Computed values

Rb2Ag3Cl5 (C2/m, monoclinic); r2SCAN+rVV10; E above hull: 3 meV/atom; E_coh: 3.09 eV/atom; mass density: 4.33 g/cm3